1. Y2Ag3MgSe6 in C2/m: r²SCAN electronic DOS at the Fermi energy 0.33 per eV per atom
2. PrPdSn in Pnma, orthorhombic: r²SCAN electronic DOS at the Fermi energy 0.65 per eV per atom
3. CrRh₅Ir₂ in I4/mmm, tetragonal: r²SCAN electronic DOS at the Fermi energy 0.95 per eV per atom
4. Y₈CAs₃Te₄ in R3̄m, rhombohedral: r²SCAN+rVV10 electronic DOS at the Fermi energy 0.36 per eV per atom